compound & symmetry & system & theory & result \\
\hline
HfTi5Pt6 & Cmmm & - & r2SCAN meta-GGA & hafnium 5d density of states at the Fermi energy per eV per hafnium atom 0.56; titanium 3d density of states at the Fermi energy per eV per titanium atom 0.86; platinum 5d density of states at the Fermi energy per eV per platinum atom 0.22 \\
Gd$_2$CoSn$_4$ & Amm2, no. 38 & double counting: fixed, bands: pbesol, kelvin: 600 & PBEsol+DMFT at 600 K with a fixed double counting & magnetic-ion contribution to the states at the poorer edge of the DMFT gap (0 if there is no gap or a wide band sets it) 0.00 % \\
Ca$_3$YAlSb$_4$ & Pnma, no. 62 & without spin polarization & r2SCAN meta-GGA & calculated bandgap energy 0.42 eV \\
Na2Li(NH2)3 & P42/m & C on N's site, site 8k at 0.2 0.72 0.34 & r2SCAN with HSE06 band edges & no-phonon line energy for hole trapping by the defect in charge state -1 2.93 eV; lattice reorganization energy λ (h⁺ capture, initial q = -1) 1.15 eV; average phonon energy for hole capture in charge state -1 68 meV; lower bound on the Huang–Rhys factor S for hole capture in charge state -1 17.0; classical hole capture barrier (q = -1) 0.69 eV; peak emission energy E$_{em}$ for hole capture at charge -1 (if radiative) 1.78 eV \\
(130) Ba$_2$OBr$_2$ surface & Ibam, no. 72 & - & r2SCAN meta-GGA & surface energy σ 0.30 J/m² \\
Mg$_4$BiSe$_2$Cl & I4/mmm, no. 139 & - & DFT (PBEsol) & calculated bandgap energy 0.74 eV \\
La6Zr8F47 & C2 & - & r2SCAN meta-GGA & distance between the nearest zirconium and fluorine atoms 2.00 angstrom; distance between the nearest lanthanum and fluorine atoms 2.31 angstrom \\
In$_2$GaAl$_4$As$_7$ & R3m, no. 160 & neutral Ga self-interstitial, 42-site supercell, all Δμ = 0 relative to the elemental phases & MACE-MPA-0 (machine-learned potential) & defect formation energy 2.17 eV \\
Li$_2$Cu$_2$TeO$_6$ & C2/m, no. 12 & - & r2SCAN meta-GGA & distance between the nearest tellurium and oxygen atoms 1.93 angstrom; distance between the nearest copper and oxygen atoms 1.95 angstrom; distance between the nearest lithium and oxygen atoms 2.04 angstrom \\
manganese aluminum oxide spinel & Fd-3m, no. 227 & - & r2SCAN+U & V$_{zz}$(Mn) 0.00 ×10²¹ V/m²; V$_{zz}$(Al) -1.19 ×10²¹ V/m²; quadrupole asymmetry parameter for aluminum 0.00; absolute value of the nuclear quadrupole coupling constant of aluminum 4.23 MHz; highest NQR transition frequency for Al 1.27 MHz; V$_{zz}$(O) -1.12 ×10²¹ V/m² \\
beta-lithium metatitanate & - & - & r2SCAN+U & calculated smallest direct gap 3.88 eV \\
BiSbS3 & Pnma & (201) surface, ending in S over Bi, from the bulk band edges & r2SCAN+rVV10 & VBM depth below vacuum 5.67 eV \\
La$_6$GeP$_2$Te$_3$ & C2/m, no. 12 & - & r2SCAN+rVV10 & mean Bader charge on lanthanum atoms 1.60 e; mean Bader charge on germanium atoms -1.89 e; mean Bader charge on phosphorus atoms -1.85 e; mean Bader charge on tellurium atoms -1.33 e \\
Rb$_3$ThU$_2$O$_9$ & P3m1, no. 156 & - & r2SCAN+U & magnetic polarization J 0.046 T \\
Sc$_5$Co$_4$Sn & P4/mmm, no. 123 & - & r2SCAN meta-GGA & electronic density of states at the Fermi level N(E$_F$) 0.31 per eV per atom \\
KEr(SO4)2 & P21/c & at 300 K & r2SCAN meta-GGA & κ-weighted median phonon speed 2.4 km/s \\